Calculated properties

Q: What does r2SCAN give for triclinic Au2Ag2Cu7 [P-1, triclinic]?
A: The energy above hull is 116 meV/atom, the cohesive energy is 3.54 eV/atom, the states at Fermi level is 0.28 per eV per atom, the unenhanced Sommerfeld coefficient is 7.4 mJ/(mol K²), the density is 11.31 g/cm³ and the formation energy with spin-orbit coupling is 0.076 eV/atom.

Task: estimate the r2SCAN result for tetragonal CuPd3La2P4 [P-4m2, tetragonal].
Answer: energy above hull 36 meV/atom, cohesive energy 4.76 eV/atom, states at Fermi level 0.27 per eV per atom, unenhanced Sommerfeld coefficient 6.3 mJ/(mol K²) and density 7.33 g/cm³

Task: estimate the r2SCAN+U result for trigonal MnZnAsO6 [P-31c, trigonal].
Answer: energy above hull 101 meV/atom, states at Fermi level 0.42 per eV per atom, unenhanced Sommerfeld coefficient 8.82 mJ/(mol K²) and density 5.44 g/cm³

Q: What does r2SCAN give for tetragonal Ru2CrScC [P4/mmm, tetragonal]?
A: The energy above hull is 26 meV/atom, the cohesive energy is 5.82 eV/atom, the states at Fermi level is 0.19 per eV per atom, the unenhanced Sommerfeld coefficient is 2.20 mJ/(mol K²) and the density is 7.74 g/cm³.

Q: What does r2SCAN give for La2PdCu3 [Pmm2]?
A: The energy above hull is 11 meV/atom, the cohesive energy is 4.32 eV/atom, the states at Fermi level is 0.70 per eV per atom, the unenhanced Sommerfeld coefficient is 9.90 mJ/(mol K²) and the density is 7.53 g/cm³.

Task: estimate the r2SCAN result for monoclinic Al3Mo4V2C3 [C2/c, monoclinic].
Answer: energy above hull 73 meV/atom, cohesive energy 5.77 eV/atom, states at Fermi level 0.69 per eV per atom, unenhanced Sommerfeld coefficient 19.4 mJ/(mol K²) and density 6.53 g/cm³

Task: estimate the r2SCAN result for tetragonal AuAgCaSi2 [I-4m2, tetragonal].
Answer: energy above hull 30 meV/atom, cohesive energy 3.96 eV/atom, states at Fermi level 0.26 per eV per atom, unenhanced Sommerfeld coefficient 3.00 mJ/(mol K²), density 7.06 g/cm³ and formation energy with spin-orbit coupling -0.429 eV/atom

Task: estimate the r2SCAN result for hexagonal AlPtPdY [P-6m2, hexagonal].
Answer: energy above hull 19 meV/atom, cohesive energy 5.50 eV/atom, states at Fermi level 0.51 per eV per atom, unenhanced Sommerfeld coefficient 4.76 mJ/(mol K²), density 9.27 g/cm³ and formation energy with spin-orbit coupling -1.114 eV/atom

Task: estimate the r2SCAN+rVV10 result for triclinic O2PdF5 [P1, triclinic].
Answer: energy above hull 0.0 meV/atom, cohesive energy 2.73 eV/atom, states at Fermi level 0.15 per eV per atom, unenhanced Sommerfeld coefficient 2.88 mJ/(mol K²) and density 3.83 g/cm³

Task: estimate the r2SCAN result for cubic ZrGd3O [Pm-3m, cubic].
Answer: energy above hull 122 meV/atom, cohesive energy 5.24 eV/atom, states at Fermi level 0.86 per eV per atom, unenhanced Sommerfeld coefficient 10.15 mJ/(mol K²) and density 8.14 g/cm³

Task: estimate the r2SCAN result for cubic GaAgScY [F-43m, cubic].
Answer: energy above hull 50 meV/atom, cohesive energy 3.95 eV/atom, states at Fermi level 0.58 per eV per atom, unenhanced Sommerfeld coefficient 5.44 mJ/(mol K²) and density 6.03 g/cm³

Task: estimate the r2SCAN result for tetragonal Zn5Cu2NbTi2 [P4/mbm, tetragonal].
Answer: energy above hull 86 meV/atom, cohesive energy 3.24 eV/atom, states at Fermi level 0.45 per eV per atom, unenhanced Sommerfeld coefficient 10.5 mJ/(mol K²) and density 7.42 g/cm³